Simulation summary

compound, symmetry, functional, result
In6Mg5Zn, Immm, r2SCAN meta-GGA, "ε″ (interband, 0.5 eV) 73; ε″ (interband, 0.75 eV) 29; ε″ (interband, 1 eV) 31; ε″ (interband, 1.25 eV) 46; ε″ (interband, 1.5 eV) 28; ε″ (interband, 2 eV) 24"
BiCaO3, Pnma, r2SCAN meta-GGA, "ε″ (interband, 3 eV) 1.3; ε″ (interband, 5 eV) 2.9"
AgB3Ir4, Pmmm, r2SCAN meta-GGA, "ε″ (interband, 0.5 eV) 44; ε″ (interband, 0.75 eV) 32; ε″ (interband, 1 eV) 24; ε″ (interband, 1.25 eV) 21; ε″ (interband, 1.5 eV) 15; ε″ (interband, 2 eV) 13"
AuPtSc2, Pmc2_1, r2SCAN meta-GGA, "ε″ (interband, 3 eV) 11; ε″ (interband, 5 eV) 8.7"
AuGe2Pd7, I4/mmm, r2SCAN meta-GGA, "ε″ (interband, 3 eV) 12; ε″ (interband, 5 eV) 5.1"
PdAgZn3, P21/m, r2SCAN meta-GGA, "ε″ (interband, 0.5 eV) 74; ε″ (interband, 0.75 eV) 36; ε″ (interband, 1 eV) 22; ε″ (interband, 1.25 eV) 18; ε″ (interband, 1.5 eV) 15; ε″ (interband, 2 eV) 11"
La6Mg23Te, Fm-3m, r2SCAN meta-GGA, "ε″ (interband, 3 eV) 9.1; ε″ (interband, 5 eV) 3.1"
ZrTiRh6, P63/mmc, r2SCAN meta-GGA, "ε″ (interband, 0.5 eV) 107; ε″ (interband, 0.75 eV) 73; ε″ (interband, 1 eV) 59; ε″ (interband, 1.25 eV) 36; ε″ (interband, 1.5 eV) 32; ε″ (interband, 2 eV) 32"
CuPd5Sc6, Immm, r2SCAN meta-GGA, "ε″ (interband, 0.5 eV) 25; ε″ (interband, 0.75 eV) 11; ε″ (interband, 1 eV) 13; ε″ (interband, 1.25 eV) 12; ε″ (interband, 1.5 eV) 7.2; ε″ (interband, 2 eV) 5.2"
Zr, R-3m, r2SCAN meta-GGA, "ε″ (interband, 3 eV) 15; ε″ (interband, 5 eV) 7.5"
AlFeGaNi, F-43m, r2SCAN meta-GGA, "ε″ (interband, 0.5 eV) 27; ε″ (interband, 0.75 eV) 29; ε″ (interband, 1 eV) 25; ε″ (interband, 1.25 eV) 28; ε″ (interband, 1.5 eV) 31; ε″ (interband, 2 eV) 21"
NbRhRuZn, F-43m, r2SCAN meta-GGA, "ε″ (interband, 3 eV) 43; ε″ (interband, 5 eV) 11"
Bi2GePd3, Cmc2_1, r2SCAN meta-GGA, "ε″ (interband, 0.5 eV) 91; ε″ (interband, 0.75 eV) 59; ε″ (interband, 1 eV) 61; ε″ (interband, 1.25 eV) 49; ε″ (interband, 1.5 eV) 34; ε″ (interband, 2 eV) 23"
Pt9Ta2Zn, P4/mmm, r2SCAN meta-GGA, "ε″ (interband, 3 eV) 28; ε″ (interband, 5 eV) 8.4"
Sm2Te5, Cmcm, r2SCAN+rVV10, "ε″ (interband, 3 eV) 7.9; ε″ (interband, 5 eV) 11"
AlLu2Si2, Immm, r2SCAN meta-GGA, "ε″ (interband, 0.5 eV) 21; ε″ (interband, 0.75 eV) 16; ε″ (interband, 1 eV) 16; ε″ (interband, 1.25 eV) 17; ε″ (interband, 1.5 eV) 20; ε″ (interband, 2 eV) 20"
AlInLa, P-6m2, r2SCAN meta-GGA, "ε″ (interband, 3 eV) 14; ε″ (interband, 5 eV) 9.4"
AgNiRh2Sc4, R-3m, r2SCAN meta-GGA, "ε″ (interband, 0.5 eV) 96; ε″ (interband, 0.75 eV) 39; ε″ (interband, 1 eV) 16; ε″ (interband, 1.25 eV) 10; ε″ (interband, 1.5 eV) 9.1; ε″ (interband, 2 eV) 8.0"
Ca2Ir2Pa, C2/c, r2SCAN meta-GGA, "ε″ (interband, 0.5 eV) 44; ε″ (interband, 0.75 eV) 29; ε″ (interband, 1 eV) 25; ε″ (interband, 1.25 eV) 22; ε″ (interband, 1.5 eV) 22; ε″ (interband, 2 eV) 18"
MnRhRuV, F-43m, r2SCAN meta-GGA, "ε″ (interband, 3 eV) 27; ε″ (interband, 5 eV) 11"
AuNbNiZn, P4mm, r2SCAN meta-GGA, "ε″ (interband, 3 eV) 16; ε″ (interband, 5 eV) 9.5"
ordered Ta0.4375Nb0.5625, Pm-3m, r2SCAN meta-GGA, "ε″ (interband, 3 eV) 19; ε″ (interband, 5 eV) 23"
CaFSe2Sn, P4/nmm, r2SCAN+rVV10, "ε″ (interband, 0.5 eV) 0.00; ε″ (interband, 0.75 eV) 0.08; ε″ (interband, 1 eV) 0.24; ε″ (interband, 1.25 eV) 0.36; ε″ (interband, 1.5 eV) 1.5; ε″ (interband, 2 eV) 1.9"
RhCuZnGa, F-43m, r2SCAN meta-GGA, "ε″ (interband, 0.5 eV) 33; ε″ (interband, 0.75 eV) 17; ε″ (interband, 1 eV) 6.2; ε″ (interband, 1.25 eV) 2.9; ε″ (interband, 1.5 eV) 2.6; ε″ (interband, 2 eV) 6.1"
GaPd2Pt, Fmmm, r2SCAN meta-GGA, "ε″ (interband, 0.5 eV) 52; ε″ (interband, 0.75 eV) 39; ε″ (interband, 1 eV) 32; ε″ (interband, 1.25 eV) 34; ε″ (interband, 1.5 eV) 31; ε″ (interband, 2 eV) 30"
Sn3SrZn3, R-3m, r2SCAN meta-GGA, "ε″ (interband, 3 eV) 18; ε″ (interband, 5 eV) 4.6"
In2IrNi, P4/mmm, r2SCAN meta-GGA, "ε″ (interband, 3 eV) 11; ε″ (interband, 5 eV) 10"
Ge2LaMnNb, I-4m2, r2SCAN meta-GGA, "ε″ (interband, 3 eV) 13; ε″ (interband, 5 eV) 10"
B12LaSr, P4/mmm, r2SCAN meta-GGA, "ε″ (interband, 0.5 eV) 13; ε″ (interband, 0.75 eV) 7.6; ε″ (interband, 1 eV) 2.0; ε″ (interband, 1.25 eV) 0.83; ε″ (interband, 1.5 eV) 0.42; ε″ (interband, 2 eV) 0.57"
In3Zr, I4/mmm, r2SCAN meta-GGA, "ε″ (interband, 0.5 eV) 23; ε″ (interband, 0.75 eV) 24; ε″ (interband, 1 eV) 28; ε″ (interband, 1.25 eV) 28; ε″ (interband, 1.5 eV) 36; ε″ (interband, 2 eV) 35"
La2IrPdCu, P4/nmm, r2SCAN meta-GGA, "ε″ (interband, 3 eV) 15; ε″ (interband, 5 eV) 7.7"
Ga3Pd4Sr2Zn, P-4m2, r2SCAN meta-GGA, "ε″ (interband, 3 eV) 5.8; ε″ (interband, 5 eV) 4.0"